First-principles data

At the PBEsol with the coupling to phonons level, Li6SiSb (P4/mmm, No. 123) shows a Sommerfeld coefficient γ of 6.97 mJ/(mol K²). At the PBEsol with the coupling to phonons level, ReTi2 (P-3m1, No. 164) shows a Sommerfeld coefficient γ of 9.43 mJ/(mol K²). At the PBEsol with the coupling to phonons level, RaPd2P2 (P4/mmm) shows a Sommerfeld coefficient γ of 3.48 mJ/(mol K²).